Simulation summary

| Crystal | Space group | Method | E$_{f}$ [eV/atom] | experimental value |
|---|---|---|---|---|
| PbF3 | R-3m | r2SCAN+rVV10 | -2.30 | - |
| MnF4 | P43212 | r2SCAN+U | -2.41 | MnF4 (phase not stated): formation enthalpy = -1108 kJ/mol (298 K) |
| Cs$_{2}$FeBr$_{6}$ | #225 | r2SCAN+rVV10 | -1.26 | - |
| LiSi$_{8}$ | #121 | DFT (r2SCAN) | 0.07 | - |